Formula	Space group	System	Functional	Result
Mn2Co2Ni2InAl	P-4m2	-	r2SCAN	saturation magnetization 1.17 T; degree of spin polarisation at the Fermi energy 58 %
Cd$_{2}$Hg$_{3}$STe$_{4}$	Cm	uniaxial [010] strain of -2.4%	PBEsol	wavenumber of the lowest-lying optical phonon at the Brillouin zone centre (negative if imaginary) 18.79 1/cm
Zn$_{2}$Ge$_{2}$As$_{3}$P	C2	calculated at 600 K	r2SCAN	phonon frequency below which 50% of the heat is carried 48 1/cm; phonon frequency below which 90% of the heat is carried 107 1/cm
LaBiAl$_{2}$O$_{6}$	R3	-	PBEsol	hole effective mass (harmonic mean over directions) 2.022 m_0; VRH shear modulus G 105.8 GPa; VRH Young's modulus 263.4 GPa; stiffness matrix element C11 340.8 GPa; stiffness matrix element C12 121.5 GPa
C$_{10}$H$_{22}$MnN$_{4}$O$_{16}$P$_{4}$	P$\bar{1}$	under 5 GPa pressure	r2SCAN+rVV10+SOC	net magnetization 0.1 Bohr magnetons per atom
RbTi$_{2}$O$_{4}$	P$\bar{1}$	-	r2SCAN	bulk modulus 88 GPa
BaAg2MnS4	I222	-	r2SCAN	average self-force constant of Ag 59 N/m; average self-force constant of Ba 61 N/m; average self-force constant of Mn 170 N/m; average self-force constant of S 88 N/m
AgIn$_{6}$Bi$_{2}$	P2$_{1}$/c	-	r2SCAN+rVV10	plasma energy 4.91 eV; root mean square (RMS) electron velocity on the Fermi surface 7.44 ×10⁵ m/s; ρ$_{0λ}$ product 16.2 ×10⁻¹⁶ Ω m²; smallest principal plasma frequency 4.41 eV; maximum plasma frequency 5.17 eV; resistivity scaling figure of merit ρλ for the best axis 15.1 ×10⁻¹⁶ Ω m²
Ni(H2PO2)2·6H2O	C2/c	-	r2SCAN+rVV10	Curie-Weiss temperature θ$_{CW}$ -0.36 K
KNi(CO$_{3}$)$_{2}$	R$\bar{3}$	-	r2SCAN+U	shear modulus 25.9 GPa; elastic modulus (E) 66.6 GPa; Poisson ratio (ν) 0.29; density 2.97 g/cm3; incompressibility K 49.5 GPa; universal anisotropy index A^U 2.1
BN	P63/mmc	Sn migration by the interstitial mechanism, hexagonal, charge 0, unpaired electrons: 2	HSE06	migration energy for two-dimensional diffusion in the (0 0 1) plane 0.00 eV
MnGaGe	P4/nmm	double counting: fixed, kelvin: 600	r2SCAN+DMFT at 600 K with a fixed double counting, paramagnetic	PM-state E$_{gap}$ (DMFT) 0.0 eV
Cu$_{6}$OF$_{11}$	P1	-	r2SCAN	24 component of the elastic stiffness tensor in Voigt notation -3.4 GPa; 25 component of the elastic stiffness tensor in Voigt notation -0.6 GPa; 26 component of the elastic stiffness tensor in Voigt notation -23.2 GPa; 34 component of the elastic stiffness tensor in Voigt notation -5.5 GPa; 35 component of the elastic stiffness tensor in Voigt notation -2.8 GPa; 36 component of the elastic stiffness tensor in Voigt notation -4.7 GPa
BaAg2MnO6	P21/m	-	r2SCAN	density 5.00 g/cm3; E$_{hull}$ (compound itself excluded from the hull) 114 meV/atom; crystal binding energy relative to isolated atoms 4.08 eV atom⁻¹
perovskite YGaO3	Pnma	-	r2SCAN	EFG V$_{zz}$ (Y) -7.65 ×10²¹ V/m²; yttrium electric field gradient (EFG) asymmetry parameter 0.21; EFG V$_{zz}$ (Ga) 1.72 ×10²¹ V/m²; gallium electric field gradient (EFG) asymmetry parameter 0.46; magnitude of C$_{Q}$(Ga) 7.10 MHz; highest pure quadrupole resonance frequency of gallium 3.67 MHz
HgReCl$_{6}$	R$\bar{3}$	-	r2SCAN+rVV10	net magnetization 0.0 Bohr magnetons per atom